DFT results

[r2SCAN meta-GGA] HfCuGa2 (P4/mmm): basal-plane ρe-ph at room temperature = 15.77 micro-ohm cm, c-axis ρe-ph at room temperature = 12.03 micro-ohm cm, electron-phonon coupling constant λ = 0.328, electron mean free path at room temperature = 11.05 nm
[r2SCAN meta-GGA] Ga₈Gd₂₄O₄₇ (Pm, no. 6), neutral Ga monovacancy: ΔM_tot per vacancy = -1 μ_B
[PBE+D3] kagome-staircase nickel orthovanadate (remark: D3 may have made this false): shear modulus (isotropic average) = 64.1 GPa, isotropic Young's modulus = 167 GPa, aggregate Poisson's ratio = 0.304, single-crystal elastic constant C11 = 223 GPa, single-crystal elastic constant C12 = 99.9 GPa, single-crystal elastic constant C13 = 98.2 GPa
[r2SCAN+rVV10] Br₅Cl₂Cs₃Sr₂ (I4/mmm, no. 139): shortest Sr–Cl distance = 2.79 angstrom, shortest Sr–Br distance = 2.95 angstrom, shortest Cs–Cl distance = 3.34 angstrom, shortest Cs–Br distance = 3.83 angstrom
[r2SCAN+D3(BJ)-ATM] GeMg₂N₄Si (I4̄, no. 82): min. optical phonon freq. at Γ (imag. as negative) = 276.9 1/cm, mean electronic dielectric constant ε∞ = 4.410, n∞ (orientational average) = 2.100, optical birefringence (extraordinary minus ordinary) = 0.073
[the study of adsorption in HSE06+D4 (starting from r2SCAN+rVV10's structures)] AgInZrS4 (P4122), (110) surface, slab: large: E_ads of CO (HSE06+D4) = -0.66 eV
[r2SCAN meta-GGA] Al₃CuLa₄ (P4/mmm, no. 123): (ρλ)_max (worst transport axis) = 23.2 ×10⁻¹⁶ Ω m²
[r2SCAN meta-GGA] Cu₂PrSi₂ (I4/mmm, no. 139): main component Vzz of the EFG tensor at Cu = -1.46 ×10²¹ V/m², Cu-site field-gradient asymmetry parameter = 0.00, abs(CQ) for Cu = 7.75 MHz, maximum copper nuclear quadrupole resonance (NQR) frequency = 3.87 MHz, main component Vzz of the EFG tensor at Si = 1.75 ×10²¹ V/m², Si-site field-gradient asymmetry parameter = 0.00
[r2SCAN meta-GGA] Ba₃Ca₄ (I4/mmm, no. 139): magnetic moment = 0.0 μ_B/atom
[r2SCAN meta-GGA] Ge₈Na₁₅PSn (Cmcm, no. 63): average volume per atom = 25 Å³ per atom
[r2SCAN with HSE06 band edges] double perovskite Ba₂NbO₆Tm, F substituting for O (remark: further charges may be stable; 4f levels left out): ε(+/0) − Ev = 3.95 eV
[r2SCAN meta-GGA] NiPdZn₁₀ (Imm2, no. 44), under uniaxial strain of +2.25% in the [010] direction: average volume per atom = 14 Å³ per atom
[r2SCAN meta-GGA] K₂Be(SeO₄)₂·2H₂O (P2₁/c, no. 14): shortest H–O distance = 0.98 angstrom, shortest Be–O distance = 1.60 angstrom, shortest Se–O distance = 1.63 angstrom, shortest K–O distance = 2.66 angstrom
[HSE06 hybrid DFT] Cd₄Se₃Te, 2D form (remark: doubtful): ionisation energy = 4.7 eV
[r2SCAN meta-GGA] C₄IrY₃ (C2/m, no. 12): Fermi-level density of states g(EF) in the presence of SOC = 0.24 per eV per atom, cohesive energy with SOC = 6.57 eV per atom
[r2SCAN and r2SCAN+rVV10] Zn2SnSe4 (I-42m) (remark: signs depend on the cell's orientation): ionic contribution to the clamped EO tensor element r63 = 0.35 pm/V, ionic contribution to the clamped EO tensor element r41 = 0.23 pm/V
[MS2] caesium tetrachloromercurate (Pnma, no. 62) (remark: from a calculation that gave no moduli): single-crystal elastic constant C11 = 29.0 GPa, single-crystal elastic constant C12 = 7.2 GPa, single-crystal elastic constant C13 = 6.3 GPa, single-crystal elastic constant C33 = 10.9 GPa, single-crystal elastic constant C44 = -1.4 GPa, single-crystal elastic constant C66 = 2.4 GPa
[MACE-MPA-0 (machine-learned potential)] CoIr₂Si₃Ti₃ (P3m1, no. 156): single-crystal elastic constant C11 = 181.3 GPa, single-crystal elastic constant C12 = 133.6 GPa, single-crystal elastic constant C13 = 125.8 GPa, single-crystal elastic constant C33 = 155.4 GPa, single-crystal elastic constant C44 = -205.4 GPa
[r2SCAN+rVV10] rhombohedral Cs₂O(0001)/orthorhombic ZnAs(001): work of interfacial separation = 0.371 J/m^2, shortest interatomic distance across the interface = 3.75 angstrom, interface dipole barrier = -2.30 eV
[r2SCAN meta-GGA] CoPd₂S₄ (Imma, no. 74): shortest Co–S distance = 2.25 angstrom, shortest Pd–S distance = 2.32 angstrom
[PET-OMat-S (machine-learned potential)] Cl₂INa (R3̄m, no. 166): min. optical phonon freq. at Γ (imag. as negative) = -69.53 1/cm
[r2SCAN meta-GGA] PdAu4Zn (C2/m): number of electrons in occupied 4d states per Pd atom = 9.5, Pd 4d-band center vs. EF (occupied states) = -2.43 eV, number of electrons in occupied 5d states per Au atom = 9.8, Au 5d-band center vs. EF (occupied states) = -4.51 eV, number of electrons in occupied 3d states per Zn atom = 10, Zn 3d-band center vs. EF (occupied states) = -7.66 eV
[DFT (PBEsol)] Ga₅HfMn₂ (I4/mmm, no. 139), ferromagnetic (101) sheets with alternating magnetization: N(E) within ~0.4 eV of EF = 0.748 states/eV per atom, max. atomic spin moment ms = 2.171 μ_B, total energy relative to the ferromagnetically initialized calculation = 266.9 meV per Mn atom
[r2SCAN meta-GGA] Li₃MnSe₆Ti₂ (P1̄, no. 2): avg. Bader vol. (Li) = 3.8 Å^3, avg. Bader vol. (Mn) = 11.9 Å^3, avg. Bader vol. (Ti) = 10.2 Å^3, avg. Bader vol. (Se) = 31.3 Å^3